Compound & Symmetry & Functional & Result \\
\hline
RbTaSCl$_{4}$ & C2 & PBEsol & mean nearest-neighbour (NN) separation for chlorine 2.362 Å \\
AuCa$_2$N & R$\bar{3}$m, no. 166 & PBEsol & lowest optical-branch frequency at the BZ center (negative for an imaginary mode) 76.10 cm-1 \\
La$_{2}$Co$_{2}$Te & P6$_{3}$/mmc & r2SCAN & abs(C$_{Q}$) for Co 27.5 MHz; max. NQR freq. (Co) 5.90 MHz; EFG V$_{zz}$ (Te) 7.32 ×10²¹ V/m²; electric field gradient asymmetry η at the tellurium nucleus 0.00 \\
NaLiMn2Br6 & R3 & HSE06 & maximum absolute local magnetic moment on Mn (atomic-sphere integration) 4.55 μ_B \\